Calculations on Na2TiTaS4 (space group P2/m) with r2SCAN meta-GGA yield a net magnetic moment of 0.00 μB/formula unit.

With LAK, we obtain for FeSb2O4 (space group P42/mbc) (remark: in its own antiferromagnetic order) a total magnetic moment per formula unit of 0.00 μB.

With r2SCAN meta-GGA, we obtain for cubic Li2SiCl6 (space group Fm-3m) a total spin moment per formula unit of 0.00 μB.

Calculations on FeB (space group Pnma) with DFT (PBE) yield a net moment of 1.12 μB per formula unit.